Simulation summary

When K6Mn7Sb3O18 (space group P1) is calculated with r²SCAN+U, the formation enthalpy is -1.88 eV atom⁻¹.
We ran GGA-PBE on GeO2 (space group P1) and found that its formation enthalpy is -1.43 eV atom⁻¹. In the lab, GeO2 (amorphous) shows a formation enthalpy of -128.4 kcal/mol (298 K).
We ran PET-OMAD-S (machine-learned potential) on NaPb3 (space group Pm-3m) and found that its formation enthalpy is -0.13 eV atom⁻¹.
We ran GGA-PBE on rhenium(VI) oxide (space group P63/mmc) and found that its formation enthalpy is -1.20 eV atom⁻¹. In the lab, ReO3 (Pm-3m) shows a formation enthalpy of -605 kJ/mol (298 K).